DFT results

beta-PdCu
functional: DFT-r2SCAN
total spin moment per formula unit: 0.00 μB